| Crystal | Symmetry | Method | Remark | Total spin moment [μB/formula unit] |
|---|---|---|---|---|
| V2Te2O9 | Fdd2, no. 43 | r²SCAN+rVV10 | - | 0.00 |
| OsTa4 | I4/m, no. 87 | DFT (r2SCAN) | - | 0.00 |
| LaNaSe4 | P4/nbm, no. 125 | r²SCAN+rVV10 | - | 0.00 |
| scheelite-type VYO4 | - | r²SCAN+rVV10 | - | 0.00 |
| AlLi9 | P4/mmm, no. 123 | DFT (PBE) | - | 0.00 |
| ZrDySb | I4/mmm, no. 139 | r²SCAN+rVV10 | 4f moments left out; the magnetic order is undecided | 0.16 |
| MgHfMn2 | Cm | DFT (r2SCAN) | - | 0.00 |
| W2Fe7Ga3 | Immm | DFT (r2SCAN) | - | 0.00 |
| Ta2CaO6 | Pbcn, no. 60 | hybrid DFT (HSE06) | - | 0.00 |
| NaCl-type BaSe | - | r²SCANh | - | 0.00 |
| Pb2Rh2Ba | I4/mmm, no. 139 | DFT (PBE) | - | 0.00 |
| MnCoNiF6 | P42nm, no. 102 | r²SCAN+U | - | 0.00 |
| BiMg | R-3m, no. 166 | DFT (r2SCAN) | - | 0.00 |
| Sc3AlN2 | P63/mmc | r²SCAN+rVV10 | - | 0.00 |
| RuFeSr4O8 | Cmmm, no. 65 | r²SCAN+U | - | 0.00 |
| Al2CsF7 | P2/c, no. 13 | r²SCAN+rVV10 | - | 0.00 |
| PtRhCsGe2 | I-4m2, no. 119 | DFT (r2SCAN) | - | 0.00 |
| ZrSr3Si2O9 | P21/c, no. 14 | DFT (r2SCAN) | - | 0.00 |
| LaPbTlSe6 | I4cm, no. 108 | DFT (r2SCAN) | - | 0.00 |
| C12H8AgN2O4 | P21/c, no. 14 | r²SCAN+rVV10 | - | 0.00 |
| Sb4B19O2N17Br5F | P1, no. 1 | r²SCAN+rVV10 | - | 0.00 |
| ZrYN2 | I41/amd, no. 141 | DFT (r2SCAN) | - | 0.00 |
| Fe3GaO6 | R3, no. 146 | hybrid DFT (HSE06) | - | 5.0 |
| Na2GeSe3 | Cc, no. 9 | r²SCAN+rVV10 | - | 0.00 |
| SnZnCu2TeSe3 | Cm, no. 8 | r²SCAN+rVV10 | - | 0.00 |
| Ni2MnV | I4/mmm, no. 139 | OFR2 | doubtful; other calculations of this phase find no net moment | 2.29 |
| SbP4 | P2/m, no. 10 | r²SCAN+rVV10 | - | 0.00 |
| delta-CdI2O6 | - | r²SCAN+D4 | - | 0.00 |
| LiBe2BO3F2 | C2, no. 5 | DFT (r2SCAN) | - | 0.00 |
| Ag4Na3Sb4 | Immm, no. 71 | r²SCAN+rVV10 | - | 0.00 |
| rhombohedral Bi2Se3 | R-3m, no. 166 | rev-vdW-DF2 | - | 0.00 |
| SnZnS2 | P63mc, no. 186 | r²SCANh | - | 0.00 |